Crystal  Space group  Functional  Result
CdTiAl2 intermetallic  P4/mmm, No. 123  MACE-MPA-0 (machine-learned potential)  shear modulus (Hill average) 63.10 GPa; Young's modulus (Hill average) 157.1 GPa; elastic constant C11 170.8 GPa; elastic constant C12 72.76 GPa; elastic constant C13 71.00 GPa; elastic constant C33 153.4 GPa
Rb3TeF  Pm-3m  B3PW91  shear modulus (Hill average) 11.56 GPa; Young's modulus (Hill average) 28.52 GPa; elastic constant C11 35.94 GPa; elastic constant C12 8.78 GPa; elastic constant C44 10.38 GPa; Poisson's ratio (Hill average) 0.233